crystal; space group; method; result
MgSiPAs; I212121; mBEEF; unit-cell volume (Z = 4) 350.6 Å³
rocksalt YP; Fm-3m; PBE; unit-cell volume (8 atoms) 182.3 Å³
Pd2Pt8Sb; C2/m; r2SCAN; "unit-cell volume 343.9 Å³; number of formula units Z 2; volume per atom 15.63 Å³"
GdY2ScO6; P-1; PBE; unit-cell volume (Z = 2) 290.2 Å³